Task: estimate the r²SCAN result for orthorhombic B2 Fe5 Y1 (Immm, no. 71).
Answer: distance to the convex hull 27 meV atom⁻¹, energy of cohesion 5.19 eV atom⁻¹, density of states at the Fermi level 0.37 per eV per atom, γ$_{band}$ 7.04 mJ/(mol K²) and ρ 6.87 g/cm^3

Task: estimate the r2SCAN+rVV10 result for orthorhombic Ba1 Pd1 Sr3 (Cmc2$_1$, no. 36).
Answer: distance to the convex hull 5 meV atom⁻¹, energy of cohesion 2.77 eV atom⁻¹, density of states at the Fermi level 0.66 per eV per atom, γ$_{band}$ 7.85 mJ/(mol K²) and ρ 3.57 g/cm^3

Q: What does r²SCAN give for tetragonal Cu1 Eu2 Pt3 Si4 (P$\bar{4}$m2, no. 115)?
A: The distance to the convex hull is 0.0 meV atom⁻¹, the energy of cohesion is 5.34 eV atom⁻¹, the density of states at the Fermi level is 0.63 per eV per atom, the γ$_{band}$ is 14.8 mJ/(mol K²), the ρ is 10.07 g/cm^3 and the spin-orbit-corrected formation energy per atom is -0.941 eV atom⁻¹.

Task: estimate the r²SCAN result for orthorhombic B6 Fe1 Lu2 (Pbam, no. 55).
Answer: distance to the convex hull 0.0 meV atom⁻¹, energy of cohesion 6.30 eV atom⁻¹, density of states at the Fermi level 0.14 per eV per atom, γ$_{band}$ 3.06 mJ/(mol K²) and ρ 8.99 g/cm^3

Q: What does r²SCAN give for Ti6MoFe5 (Cmmm)?
A: The distance to the convex hull is 50 meV atom⁻¹, the energy of cohesion is 4.92 eV atom⁻¹, the density of states at the Fermi level is 0.64 per eV per atom, the γ$_{band}$ is 18.1 mJ/(mol K²) and the ρ is 6.64 g/cm^3.

Task: estimate the r2SCAN+U result for RbNi(SO3)2 (R-3).
Answer: distance to the convex hull 236 meV atom⁻¹, density of states at the Fermi level 0.03 per eV per atom, γ$_{band}$ 0.6 mJ/(mol K²) and ρ 3.37 g/cm^3

Task: estimate the r²SCAN result for tetragonal Rh4 Sb3 Sr2 Zr1 (P$\bar{4}$m2, no. 115).
Answer: distance to the convex hull 91 meV atom⁻¹, energy of cohesion 4.71 eV atom⁻¹, density of states at the Fermi level 0.52 per eV per atom, γ$_{band}$ 12.2 mJ/(mol K²), ρ 7.92 g/cm^3 and spin-orbit-corrected formation energy per atom -0.837 eV atom⁻¹

Task: estimate the r2SCAN+U result for tetragonal Mn2 O7 Ra1 Sm2 (I4/mmm, no. 139).
Answer: distance to the convex hull 28 meV atom⁻¹, density of states at the Fermi level 0.08 per eV per atom, γ$_{band}$ 2.2 mJ/(mol K²), ρ 7.90 g/cm^3, μ$_{net}$ without 4f moments 8 μB per formula unit and spin-orbit-corrected formation energy per atom -2.945 eV atom⁻¹

Task: estimate the r²SCAN result for orthorhombic Cu5 Pd4 (Immm, no. 71).
Answer: distance to the convex hull 30 meV atom⁻¹, energy of cohesion 4.08 eV atom⁻¹, density of states at the Fermi level 0.37 per eV per atom, γ$_{band}$ 7.92 mJ/(mol K²) and ρ 10.47 g/cm^3

Q: What does r²SCAN give for tetragonal Cu6 Sb5 Sr2 (I4/mmm, no. 139)?
A: The distance to the convex hull is 62 meV atom⁻¹, the energy of cohesion is 3.38 eV atom⁻¹, the density of states at the Fermi level is 0.23 per eV per atom, the γ$_{band}$ is 7.2 mJ/(mol K²), the ρ is 6.85 g/cm^3 and the spin-orbit-corrected formation energy per atom is -0.324 eV atom⁻¹.

Q: What does r2SCAN+rVV10 give for trigonal F2 La2 N1 (P$\bar{3}$m1, no. 164)?
A: The distance to the convex hull is 80 meV atom⁻¹, the energy of cohesion is 6.07 eV atom⁻¹, the density of states at the Fermi level is 0.35 per eV per atom, the γ$_{band}$ is 4.10 mJ/(mol K²) and the ρ is 6.48 g/cm^3.

Q: What does r²SCAN give for hexagonal Ba3 O9 Pd2 Y1 (P6$_3$/mmc, no. 194)?
A: The distance to the convex hull is 1 meV atom⁻¹, the energy of cohesion is 5.09 eV atom⁻¹, the density of states at the Fermi level is 0.47 per eV per atom, the γ$_{band}$ is 16.7 mJ/(mol K²) and the ρ is 6.46 g/cm^3.